First-principles data

We ran PBEsol on CsHfLi2RbSe4 (P2, no. 3) and found that its cell volume (9 atoms) is 269.0 Å³.
We ran r2SCAN on ordered CeSn0.75Si0.25 (Pm, no. 6) and found that its cell volume is 235.8 Å³ and its number of atoms in the cell is 8.
We ran r2SCAN on C3Hf4N (I4/mmm, no. 139) and found that its cell volume is 196.3 Å³ and its number of formula units Z is 2.
We ran PBEsol on CaSb2 (Cmcm) and found that its cell volume is 325.1 Å³ and its number of atoms in the cell is 12.
We ran r2SCAN+rVV10 on AgBr4MgNa (Imma, no. 74) and found that its cell volume is 768.0 Å³ and its number of formula units Z is 4.
When B2BeS4 (P-42m, no. 111) is calculated with HSEsol, the cell volume is 94.64 Å³ and the number of atoms in the cell is 7.
We ran r2SCAN on PtSi2 (Pa-3, no. 205) and found that its cell volume (12 atoms) is 203.2 Å³.
We ran r2SCAN+D3(BJ) on Se7TeV2Zr2 (Pm, no. 6) and found that its cell volume is 281.6 Å³, its number of atoms in the cell is 12 and its volume per atom is 23.46 Å³.